r2SCAN+U gives AgFePdF6 (R3, rhombohedral) a ρ of 5.00 g cm⁻³ and a signed distance to the hull of all other phases (positive above) of 19 meV/atom.